According to PBEsol, Mo4GaGe (P4/mmm, tetragonal) has a volume of the conventional unit cell of 89.50 Å³ and a number of atoms in the cell of 6.
According to r2SCAN, LaPdAsO (P4/nmm, tetragonal) has a unit cell volume of 150.5 Å³ and a number of atoms in the cell of 8.